Crystal	Space group	Method	Result
Rb2SbH	I4mm	r²SCAN+rVV10	unit cell volume 328.2 Å³; number of formula units Z 2
monoclinic Al<sub>2</sub>ZnSiO<sub>6</sub>	No. 13	r2SCAN meta-GGA	unit cell volume 750.4 Å³; number of formula units Z 8
orthorhombic GaRu<sub>2</sub>Sc<sub>6</sub>	No. 71	r2SCAN meta-GGA	unit cell volume (Z = 4) 736.2 Å³; volume per atom 20.45 Å³
Ti2HfNbC4	P4mm	DFT-LDA	unit cell volume (Z = 1) 84.89 Å³
orthorhombic Ni<sub>2</sub>Co<sub>4</sub>Y<sub>13</sub>	No. 71	r2SCAN meta-GGA	unit cell volume 967.9 Å³; number of formula units Z 2
fluorite-type TiH<sub>2</sub>	-	PET-OMAD-S (machine-learned potential)	unit cell volume (Z = 4) 83.72 Å³
monoclinic ZrHf<sub>2</sub>SSe<sub>5</sub>	No. 8	rev-vdW-DF2	unit cell volume (18 atoms) 446.1 Å³; volume per atom 24.78 Å³
cubic AuLa	No. 221	PET-OMat-S (machine-learned potential)	unit cell volume 54.32 Å³; number of atoms in the cell 2